According to DFT-HSE06, Sc2GeP (space group Cmcm, #63) has a cell volume of 303.2 Å³, a number of atoms in the cell of 16 and a volume per atom of 18.95 Å³.
According to DFT-PBEsol, tetragonal CsO2 has a unit cell volume of 133.4 Å³ and a number of atoms in the cell of 6.
According to DFT-PBEsol, LiNi2Mn (space group Fm-3m, #225) has a unit cell volume (Z = 4) of 175.3 Å³ and a volume per atom of 10.96 Å³.
According to rigid-ion Morse (force field), SnO2 (space group P42/nmc, #137) has a unit cell volume of 70.58 Å³ and a number of atoms in the cell of 6.
At the DFT-PBEsol level, Mg2In (space group Immm) shows a cell volume V (Z = 2) of 134.2 Å³.
According to HISS, Pt5Sn2 (space group P4/mmm) has a unit cell volume (7 atoms) of 120.6 Å³ and a volume per atom of 17.23 Å³.
At the DFT-PBEsol level, ordered Al0.5Ga0.5 (space group R-3m, #166) shows a unit cell volume (hexagonal axes, 6 atoms) of 100.6 Å³.
According to DFT-PBEsol, CoFeB (space group Fmmm, #69) has a unit cell volume (Z = 8) of 204.4 Å³ and a volume per atom of 8.515 Å³.
At the DFT-PBEsol level, CuHg (space group P-6m2, #187) shows a volume of the conventional unit cell (Z = 1) of 32.84 Å³ and a volume per atom of 16.42 Å³.
At the SevenNet-0 (machine-learned potential) level, Nb3Si (space group I-4, #82) shows a unit cell volume of 551.7 Å³ and a number of formula units Z of 8.
At the PBE+D3 level, Au2Ba (space group P6/mmm, #191) shows a conventional cell volume of 84.92 Å³ and a number of formula units Z of 1.
According to DFT-PBEsol, AlInScY (space group F-43m, #216) has a unit cell volume (Z = 4) of 355.3 Å³ and a volume per atom of 22.20 Å³.